Simulation summary

CrY2O6 (space group C2/c), temp. 300 K | r2SCAN meta-GGA | κ_L: 1.8 W/m-K | k_L (no isotope scattering): 1.8 W/m-K | κ_lat (grain size 100 nm): 1.7 W/m-K | lattice heat diffusivity: 0.70 mm²/s | C_V: 2.57 MJ/(m³ K) | heat-capacity-weighted mean anharmonic linewidth relative to frequency (%): 5.2
Zr4RhZn (space group I422) | r2SCAN meta-GGA | ρλ figure of merit along the worst transport axis: 24.8 ×10⁻¹⁶ Ω m²
BaSiP2 (space group C2/c) | Boltzmann equation in r2SCAN+rVV10 | off-diagonal fraction κ_OD/κ_L at 300 K (BTE, r2SCAN): 20.24 % | κ_L anisotropy (max/min) at 300 K from the r²SCAN phonon BTE: 1.80 | lowest directional κ_L at 300 K (r2SCAN, phonon BTE): 0.73 W/m-K | mean phonon Γ/ω at 300 K (r2SCAN BTE): 3.67 % | average κ_L at 300 K (BTE, r2SCAN): 1.12 W/m-K
GaMo2C (space group P-6m2) | DFT (PBEsol) | mean atomic volume: 13 A^3/atom
IrRuAcSi2 (space group I-4m2) | r2SCAN meta-GGA | mean atomic volume: 19 A^3/atom
InZnNS (space group R3m), temperature: 300, grain: 20 | r2SCAN+rVV10 | lattice contribution to the c-axis thermal conductivity at 300 K from Boltzmann transport theory at the r2SCAN level: 17.53 W/m-K
GdSi contact on InAlP2(110) | r2SCAN meta-GGA | areal energy density of the interface: -0.90 J m⁻²
Ta2RuAu (space group I4/mmm) | r2SCAN meta-GGA | plasma frequency ω_p: 6.11 eV | square root of the mean-square Fermi velocity: 5.86 ×10⁵ m/s | figure of merit ρ_0λ: 8.24 ×10⁻¹⁶ Ω m² | ħω_p,min: 5.84 eV | maximum Drude plasma frequency: 6.24 eV | ρ_0λ along the best axis: 7.92 ×10⁻¹⁶ Ω m²